[MACE-MPA-0 (machine-learned potential)] YScIrZn in F4̄3m, #216: lowest Γ-point phonon frequency excluding acoustic modes (imaginary reported as negative) = 62.45 cm-1
[DFT (r2SCAN)] Ba₂Au₅Ga₄ in Fmmm, #69: number of electrons in occupied 5p states per Ba atom = 6.0, Ba 5p-band center vs. E_F (occupied states) = -14.07 eV, number of electrons in occupied 5d states per Au atom = 9.6, Au 5d-band center vs. E_F (occupied states) = -4.96 eV, number of electrons in occupied 4s states per Ga atom = 1.5, Ga 4s-band center vs. E_F (occupied states) = -6.41 eV
[DFT (r2SCAN)] Mn₁₃Ge₂ in P1̄, #2, (11̄0) surface: surface energy γ = 1.4 J/m^2
[r2SCAN+rVV10] NaOH in P2₁/m, #11: theoretical density = 2.28 g/cm^3, cohesive energy (E_coh) = 3.57 eV per atom; vs experimental value: NaOH (Cmcm): density 2.03 g/cm³, cohesive energy 999.75 kJ/mol, or 3.4539 eV per atom (298 K)
[DFT (r2SCAN)] BaNb₂As₂ in I4/mmm, #139: reflectivity for light of wavelength 450 nm = 47 %, reflectivity for light of wavelength 550 nm = 39 %, reflectivity for light of wavelength 633 nm = 37 %, reflectivity for light of wavelength 650 nm = 40 %
[DFT (r2SCAN)] LiBaZr₂F₁₁ in I4/m, #87: conduction-band Fröhlich electron–phonon coupling constant = 30.6, mean LO phonon frequency ω_LO = 50 meV
[PET-MAD-S 1.6 (machine-learned potential)] ordered Sn₀.₅Ge₀.₅S₂ in Pc, #7: polycrystalline transverse sound velocity = 2.038 km s⁻¹, Debye temperature (elastic) = 226.8 K
[r2SCAN+rVV10 with HSE06 band edges] monoclinic As₂Te₃(100)/P-AuBr(001): VBO (As₂Te₃ relative to AuBr) = 0.98 eV, CBO (As₂Te₃ relative to AuBr) = -0.86 eV
[r2SCAN+rVV10] MoTe₂ in P6̄m2, #187, neutral missing Mo atom (VMo), under Mo-rich growth conditions, 1a site at x = 0, y = 0, z = 0: unrelaxed E_form = 4.03 eV, total moment difference (final − initial) = 2 Bohr magnetons
[DFT (r2SCAN)] glassy Si₀.₃₅B₀.₃₄Al₀.₃₁O₀.₉₆N₀.₄₇ (remark: a learned potential made the glass): dielectric constant κ (static) = 6.397
[r2SCAN with HSE06's edges] CaHfO₃ in R3̄, #148, partner: Ru(0001): n-type Schottky barrier height with Ru(0001) (r2SCAN with HSE06 band edges) = 2.57 eV, p-type Schottky barrier height with Ru(0001) (r2SCAN with HSE06 band edges) = 4.11 eV
[r2SCAN+U] Ba₂La₂CoTe₂O₁₂ in R3̄, #148: principal component of the electric field gradient at the tellurium site = 4.14 ×10²¹ V/m², EFG asymmetry (Te) = 0.02
[DFT (r2SCAN)] Pd₂F₅ in P1̄, #2, S at the F position (SF) (site 2 of 3), substituted fraction x = 1/20: D(E) averaged from about 0.4 eV below to about 0.4 eV above E_F = 0.492 states/eV per atom
[DFT (r2SCAN)] Cs2Ag4BrCl5 in Amm2: mixing enthalpy with respect to Cmcm CsAg₂Br₃ and Cmcm CsAg₂Cl₃ = 0.273 meV/atom
[DD-r2SCANH] Al₂SiO₅ in C2/c, #15: energy by which the lowest direct gap exceeds the band gap with the DD-r2SCANH functional = 0.00 eV
[r2SCAN+rVV10] cubic GaSb(110) on top of monoclinic BiSe₂(100): work of separation per unit area = 1.08 J/m^2, shortest interfacial contact distance = 2.40 Å, interface dipole = 0.24 eV
[r2SCAN+U] NiCoPuO6 in P-31c: formation energy relative to the convex hull = 78 meV/atom, theoretical density = 7.89 g/cm^3, E_form (SOC) = -1.835 eV per atom
[DFT (r2SCAN)] CuPt-type In₀.₅Ga₀.₅P: shear modulus of elasticity = 43 GPa, Young modulus = 108 GPa
[DFT (r2SCAN)] CaPtIn in P-62m: abs(C_Q) for In = 68.6 MHz, highest In NQR frequency = 11.0 MHz
[DFT (r2SCAN)] ordered Ga₀.₇₅Al₀.₂₅ in I4/mmm, #139: principal component of the electric field gradient at the aluminum site = 0.52 ×10²¹ V/m², EFG asymmetry (Al) = 0.00, abs(C_Q) for Al = 1.84 MHz, highest Al NQR frequency = 0.551 MHz
[DFT (r2SCAN)] Fe₃Pt in Immm, #71, (100) surface: work function φ = 4.2 eV
[DFT (r2SCAN)] YGa₃N₄ in P6₃/mmc, #194: formation enthalpy = -0.7 eV per atom
[DFT (r2SCAN)] Y₆AgIn in I4/mmm, #139: incompressibility = 51 GPa
[r2SCAN+D3(BJ)] Ge3Si2C in I-4m2 (remark: doubtful: it includes the strain energy of another functional's geometry): formation enthalpy = 0.4 eV per atom